formula & symmetry & case & method & remark & result \\
\hline
Zr24AsO47 & P1, triclinic & - & DFT-r2SCAN & - & ΔEf -3.62 eV per atom \\
RbSn2Cl5 & I4/mcm, tetragonal & - & DFT-HSE06 & - & theoretical min. direct gap 3.88 eV; theoretical electronic band gap Eg with SOC included 3.73 eV; theoretical minimum direct band gap with spin-orbit coupling 3.82 eV \\
Nb3N5 & Cmcm, orthorhombic & - & r2SCANh & - & V/N 12.8 Å³/atom \\
a-IGZO (In:Ga:Zn = 51:34:15) & - & - & r2SCAN with HSE06's shift & a learned potential made the glass & real part of the refractive index at 633 nm 2.047 \\
Zr2S2SeTe & P3m1 & on the lattice of Pt2S2SeTe & rVV10 & - & min. optical phonon freq. at Γ (imag. as negative) 65.29 1/cm \\
TlNiAlF6 & P312, trigonal & - & r2SCAN+U & - & magnetic moment 0.22 μ_B/atom \\
ordered HgSe0.25Te0.75 & R3m, rhombohedral & - & PET-OMAD-S (machine-learned potential) & - & G_VRH 11.50 GPa; aggregate Young's modulus Y (VRH) 31.64 GPa; elastic tensor component C11 63.15 GPa; elastic tensor component C12 34.96 GPa; elastic tensor component C13 29.89 GPa; elastic tensor component C33 67.28 GPa \\
VPd2Cu & P4/mmm & - & vdW-DF3-opt1 & without LO-TO splitting & highest phonon wavenumber at q = 0 (without LO–TO splitting) 265 1/cm \\